Within DFT (r2SCAN), Hf6CN2 (space group P-31m, trigonal) is found to have a cell volume V of 142.1 Å³, a number of formula units Z of 1 and a volume per atom of 15.79 Å³.

GaAl2NP2 (space group P3m1, trigonal) was studied in hybrid DFT (HSE06), where its cell volume V (6 atoms) equals 101.0 Å³.

Within DFT (r2SCAN), intermetallic Pd4Cu3Sn (space group I4/mmm, tetragonal) is found to have a cell volume V of 229.0 Å³, a number of atoms in the cell of 16 and a volume per atom of 14.31 Å³.

EuAlBO4 (space group I-4, tetragonal) was studied in DFT (r2SCAN), where its cell volume V (Z = 2) equals 169.1 Å³ and its volume per atom equals 12.08 Å³.

intermetallic Sc2NiOs3 (space group R-3m, rhombohedral) was studied in DFT (r2SCAN), where its cell volume V (hexagonal axes, Z = 3) equals 284.0 Å³.

Co6Ag2FeNi (space group Amm2) was studied in DFT-PBEsol, where its cell volume V (Z = 2) equals 239.8 Å³.

Within DFT-PBEsol, Na6S5O (space group P3) is found to have a cell volume V (12 atoms) of 257.2 Å³.

Ga3AsS3 (space group Cm, monoclinic) was studied in DFT (r2SCAN), where its cell volume V (Z = 2) equals 316.0 Å³.

Within rVV10, Sn2CdO2I2 (space group C2/m, monoclinic) is found to have a cell volume V of 359.8 Å³ and a number of atoms in the cell of 14.

cadmium mercury selenide (Cd3HgSe4) (space group Amm2, orthorhombic) was studied in hybrid DFT (HSE06), where its cell volume V (16 atoms) equals 466.4 Å³.

Within PET-OMat-S (machine-learned potential), In2B2SbP3 (space group Fmm2, orthorhombic) is found to have a cell volume V of 636.9 Å³ and a number of formula units Z of 4.

CsKMnCl4Br2 (space group I-4m2, tetragonal) was studied in DFT-PBEsol, where its cell volume V equals 506.0 Å³ and its number of atoms in the cell equals 18.